GGA-PBEsol gives NiPtO3 (R-3) a volume of the conventional unit cell (hexagonal axes) of 309.7 Å³ and a number of formula units Z of 6.

r²SCAN predicts that tetragonal inverse spinel zinc germanate has a volume of the conventional unit cell of 292.0 Å³ and a number of formula units Z of 4.